First-principles data

Calculations on Sc6BiSb3As2 (C2/m) with r²SCAN yield an interband ε2 (3 eV) of 16 and an interband ε2 (5 eV) of 7.7.

With r2SCAN+rVV10, we obtain for Na2Sc2ThTe6 (C2/m) an energy above hull of 24 meV/atom, a cohesive energy of 4.30 eV/atom, a density of 5.32 g/cm³ and a formation energy with spin-orbit coupling of -1.383 eV/atom.